| Formula | Space group | Method | ε1 at 633 nm | Optical dielectric constant (imaginary part, 633 nm) |
|---|---|---|---|---|
| TiV6Mn2 | C2/m, monoclinic | DFT-r2SCAN | 3.6 | 34 |
| Pd3ScO6 | Cmmm | DFT-r2SCAN | 12 | 11 |
| PbFCl-type EuOCl | - | DFT-r2SCAN | 4.3 | 1.2 |
| Pd5InP | P4/mmm, tetragonal | DFT-r2SCAN | -5.6 | 25 |
| TmBi | Fm-3m, cubic | r2SCAN+rVV10 | 10 | 14 |
| Eu2Cd2As3 | C2/m, monoclinic | r2SCAN+rVV10 | 12 | 7.7 |
| Mg2RhPt | P4/mmm, tetragonal | DFT-r2SCAN | -10 | 17 |
| Sr2PtZn3 | Fmmm, orthorhombic | DFT-r2SCAN | -11 | 9.7 |
| Y3Ag4Si4 | Immm | DFT-r2SCAN | 0.48 | 12 |
| BaYNi2P2 | P-3m1 | DFT-r2SCAN | -0.97 | 9.0 |
| RhPd2Zn3Ga3 | P-62m, hexagonal | DFT-r2SCAN | -4.2 | 16 |
| SrCa2MgAu4 | R-3m | DFT-r2SCAN | -9.3 | 11 |
| HfZrRuIr | F-43m | DFT-r2SCAN | 6.3 | 15 |
| Mg2CuZn2 | Cmc21, orthorhombic | DFT-r2SCAN | -25 | 22 |
| Pt2ZnGa4 | R-3m, rhombohedral | DFT-r2SCAN | -12 | 11 |
| TiAu2Zn2 | Cmcm, orthorhombic | DFT-r2SCAN | 0.64 | 19 |
| LaY5Au6 | Cmmm, orthorhombic | DFT-r2SCAN | -3.4 | 8.4 |
| CaNi4Sn12 | Im-3, cubic | DFT-r2SCAN | -9.7 | 31 |
| Sr2MgCu3Ga4 | P-4m2, tetragonal | DFT-r2SCAN | -15 | 12 |
| HfZrCTe | R3m, rhombohedral | DFT-r2SCAN | 5.1 | 15 |
| YTa2Ga4 | I4/mmm, tetragonal | DFT-r2SCAN | 6.1 | 18 |
| SrAuInGa2 | Imm2 | DFT-r2SCAN | -7.4 | 19 |
| Zr6Zn5Ga | Immm, orthorhombic | DFT-r2SCAN | 7.4 | 29 |
| Sc6Bi2Sb3Te | C2/m | r2SCAN+rVV10 | 9.7 | 14 |
| RuO2 | Pa-3 | DFT-r2SCAN | -5.5 | 8.2 |
| SrPdCuAs2 | P4/nmm, tetragonal | DFT-r2SCAN | -4.7 | 7.6 |
| CoNi2Zn | Cmmm | DFT-r2SCAN | -9.7 | 21 |
| BaZn11Al | C2/m | DFT-r2SCAN | -24 | 40 |
| Sc6SnAs2S3 | C2/m, monoclinic | DFT-r2SCAN | 5.0 | 11 |
| Sc2Cu3Al | P63/mmc, hexagonal | DFT-r2SCAN | -4.9 | 16 |
| Ti6SnN | R-3m, rhombohedral | DFT-r2SCAN | 1.8 | 33 |
| Ni6AsP | Amm2 | DFT-r2SCAN | -2.4 | 16 |